{"formula": "ν-samarium orthoborate", "xc": "r2SCAN meta-GGA", "energy separation between the two highest valence bands [eV]": 0.10}
{"formula": "Ti3MoNi2", "sg": "P4/mmm", "xc": "DFT (PBEsol)", "basal-plane resistivity scaling figure of merit (ρ0λ) [10⁻¹⁶ Ω m²]": 6.958, "product of resistivity and electron mean free path along the c direction [10⁻¹⁶ Ω m²]": 13.93, "Hill-averaged Poisson ratio": 0.369, "polycrystalline longitudinal sound velocity [km/s]": 5.783, "S-wave velocity of the polycrystalline material [km/s]": 2.631, "Debye temperature derived from elastic moduli [K]": 367.6}
{"formula": "intermetallic YCuIn", "sg": "P-62m, No. 189", "case": "(10-10) facet, 19.3 Å film", "xc": "DFT (PBEsol)", "E_vac − EF [eV]": 3.40}
{"formula": "beta-trisilicon tetranitride", "case": "Al–Ge defect pair (Al_{Si}–Ge_{Si})", "xc": "HSE06 hybrid DFT", "transition level ε(0/-1) measured from the VBM [eV]": 0.59, "transition level ε(0/-1) measured down from the CBM [eV]": 5.19}
{"formula": "BaAl2O4", "sg": "P6322", "xc": "r2SCAN meta-GGA", "dominant Raman mode frequency [1/cm]": 63, "Raman peak area percent (strongest line)": 24, "scattering efficiency of the most intense Raman band [×10⁻⁹ per cm per sr]": 28, "summed Raman efficiency ΣS_i (all peaks) [×10⁻⁹ per cm per sr]": 110, "average electronic contribution to the dielectric constant": 2.86}
{"formula": "Au4 Ba2 Ge3 Si1", "sg": "P-4m2, No. 115", "xc": "r2SCAN meta-GGA", "Im ε_inter at ħω = 3 eV": 11, "Im ε_inter at ħω = 5 eV": 6.5}
{"formula": "MgCdZn2O4 (magnesium cadmium zinc oxide)", "sg": "I-4m2, No. 119", "case": "+3% biaxial strain in the (001) plane, other dimensions held", "xc": "TASK", "calculated energy band gap [eV]": 1.71}
{"formula": "Zr4PdAg", "sg": "P4/mmm", "xc": "HISS", "calculated energy band gap [eV]": 0.00}
{"formula": "Pd2CuGa", "sg": "P4/mmm", "xc": "r2SCAN meta-GGA", "optical absorption per unit volume of a small spherical particle in water between 400 and 700 nm [μm²/μm³]": 18, "optical absorption per unit volume of a small spherical particle in water between 700 and 1350 nm [μm²/μm³]": 4.0}
{"formula": "sulvanite-type Cu3TaSe4", "sg": "P-43m", "case": "carriers: holes", "xc": "a model fitted to full electron-phonon transport (PBEsol, on bands fitted to HSE06's, with spin-orbit coupling)", "peak directionally averaged thermoelectric power factor for holes, predicted by a model fit to full matrix elements [μW/(cm K²)]": 32}
{"formula": "Al5C3N (0001)/Ta3N5 (110) interface", "xc": "r²SCAN+rVV10 with HSE06 band edges", "valence-band offset (Al5C3N minus Ta3N5) [eV]": 0.504, "conduction-band offset (Al5C3N minus Ta3N5) [eV]": 0.570}
{"formula": "WNi3", "sg": "P63/mmc", "case": "(10-10) surface, 8.7 Å film", "xc": "r2SCAN meta-GGA", "specific surface energy [J m⁻²]": 2.20}
{"formula": "Ba1 Ni1 O6 Sr1 W1", "sg": "F-43m, No. 216", "xc": "r²SCAN+U", "electron band mass [m₀]": 2.30}
{"formula": "intermetallic MoFe4Rh", "sg": "F-43m, No. 216", "xc": "r2SCAN meta-GGA", "mean atomic volume [Å3/atom]": 12.6}
{"formula": "NdCu2Ge2", "sg": "I4/mmm", "xc": "r2SCAN meta-GGA", "remark": "metallic, and in good metals electrons carry most of the heat", "ratio of bulk to shear moduli (K/G)": 1.73, "longitudinal wave velocity [km/s]": 4.89, "sound velocity vT (shear mode) [km/s]": 2.79, "Debye velocity [km/s]": 3.10, "Debye temperature TD [K]": 356, "κ_min [W m-1 K-1]": 0.87}
{"formula": "Cu2 Mg3 O12 P3", "sg": "C2/c, No. 15", "xc": "r²SCAN shifted to the HSE06 gap", "calculated absorption onset energy minus bandgap [eV]": 0.01, "E_onset (direct absorption, α = 10/μm) [eV]": 5.57, "linear absorption coefficient (direct transitions, 589 nm) [per μm]": 0.00, "limiting efficiency of a 0.5-micrometre-thick solar cell based on the direct absorption spectrum [%]": 8.1}
{"formula": "Cd2 Se1 Te2 Zn1", "sg": "Cmc21, No. 36", "xc": "AMSET without the carriers' screening of phonons (r²SCAN's bands fitted to HSE06's, with spin-orbit coupling)", "relative contribution of polar optical phonons to electron scattering in the pure crystal at 600 K [%]": 96, "n-type power factor anisotropy at 600 K (AMSET, best-axis peak over worst-axis value at the same doping)": 1.2, "peak n-type thermoelectric power factor S²σ at 600 K along the most favorable axis, from AMSET [μW/(cm K²)]": 5.5, "electrical conductivity at an electron concentration of 10¹⁹ cm⁻³ and 600 K (AMSET) [S/cm]": 249, "electron mobility at n = 10¹⁹ cm⁻³ and 600 K (AMSET) [cm² V⁻¹ s⁻¹]": 156}
{"formula": "intermetallic W5Mn3", "sg": "I4/mmm, No. 139", "xc": "PBEsol+DMFT", "largest long-lived d-shell local moment in the paramagnetic state [μB]": 0.849, "largest instantaneous d-shell magnetic moment [μB]": 2.078, "mass enhancement m*/m": 1.670}
{"formula": "Ba2BiIrO6 (barium bismuth iridium oxide)", "sg": "P-1, No. 2", "case": "(100) facet, outermost layer half a plane of Bi, subsurface O", "xc": "r2SCAN meta-GGA", "calculated Eg(surface) [eV]": 0.12}
{"formula": "CaPt3As (calcium platinum arsenide)", "sg": "I4mm, No. 107", "xc": "r2SCAN meta-GGA", "partial DOS of Ca 3d states at EF per eV and Ca atom": 0.32, "partial DOS of Pt 5d states at EF per eV and Pt atom": 0.42, "partial DOS of As 4s states at EF per eV and As atom": 0.082, "partial DOS of As 4p states at EF per eV and As atom": 0.47}
{"formula": "C11H13NO3S", "sg": "P-1, No. 2", "xc": "r²SCAN+rVV10", "ΔE_hull [meV/atom]": 185, "cohesive energy of the solid [eV per atom]": 4.79, "crystallographic density Dx [g/cm3]": 1.46}
{"formula": "tetragonal CoSe", "sg": "P4/nmm", "xc": "r²SCAN+rVV10", "spectral position of the reflectivity minimum [nm]": 500, "reflectance at the dip [%]": 33}
{"formula": "rhombohedral beta-copper thiocyanate", "case": "Cl atom occupying a S lattice site", "xc": "HSE06 hybrid DFT", "transition level ε(0/-1) measured from the VBM [eV]": 0.69, "transition level ε(0/-1) measured down from the CBM [eV]": 2.73}
{"formula": "intermetallic IrCoRhAl4", "sg": "Amm2, No. 38", "case": "-1% biaxial strain in the (001) plane", "xc": "HSE06 hybrid DFT", "mean atomic volume [Å3/atom]": 13.8}
{"formula": "melt-quenched amorphous 74HfO2–26SrO (mol%)", "xc": "r²SCAN+rVV10", "remark": "a learned potential made the glass", "high-frequency dielectric constant": 3.97, "ε(0)": 16.5}
{"formula": "intermetallic Zr4Mn3Rh", "sg": "Pmmm, No. 47", "xc": "r2SCAN meta-GGA", "site-projected magnetic moment of Rh [μB]": 0.23}
{"formula": "In1 Sb1 Te2", "sg": "R-3m, No. 166", "case": "Bi atom occupying a Te lattice site, 25% Bi", "xc": "r2SCAN meta-GGA", "a [Å]": 4.391, "c lattice constant [Å]": 23.32, "avg. dopant–NN distance (6 neighbors) [Å]": 3.210, "ΔV/V (per-atom volumes) [%]": 1.175}
{"formula": "MgCdS2 (magnesium cadmium sulfide)", "sg": "Cm, No. 8", "case": "conduction-band electrons", "xc": "HSE06 with spin–orbit coupling", "absolute Seebeck coefficient S(T = 900 K) at doping level N = 1e+18 cm⁻³ [uV/K]": -454, "absolute Seebeck coefficient S(T = 900 K) at doping level N = 1e+19 cm⁻³ [uV/K]": -260, "absolute Seebeck coefficient S(T = 900 K) at doping level N = 1e+20 cm⁻³ [uV/K]": -100}
{"formula": "MnHfTe4", "sg": "P2/m", "xc": "r²SCAN+rVV10", "3d orbital population per Mn atom (occupied states)": 5.5, "manganese 3d band centre (filled states only, Fermi level at zero) [eV]": -3.43, "5d orbital population per Hf atom (occupied states)": 2.8, "5s orbital population per Te atom (occupied states)": 1.8, "tellurium 5s band centre (filled states only, Fermi level at zero) [eV]": -11.11, "5p orbital population per Te atom (occupied states)": 4.4}
{"formula": "niobium gallium carbide", "sg": "R3m, No. 160", "xc": "r2SCAN meta-GGA", "(1/ρ)(dρ/dT) at 300 K [% per K]": 0.41, "77 K resistivity [micro-ohm cm]": 2.4, "ρ_wire (8 nm, 300 K, best of three axes) [micro-ohm cm]": 23, "current-weighted carrier mean free path ℓ (300 K) [nm]": 7.0, "Drude scattering time τ at 300 K [fs]": 11, "Wiedemann–Franz electronic thermal conductivity at 300 K [W m-1 K-1]": 36}
{"formula": "intermetallic BaCu2Ga2", "sg": "P4/nmm, No. 129", "xc": "r2SCAN meta-GGA", "remark": "without LO-TO splitting", "maximum zone-center phonon frequency (no LO-TO splitting) [1/cm]": 221}
{"formula": "Al1 Ca2 Li1 Mg2 N4", "sg": "P21/c, No. 14", "xc": "r²SCAN+U ΔSCF, scaled to measurement", "estimated E_abs (Ce³⁺, lowest 4f→5d) [eV]": 1.83}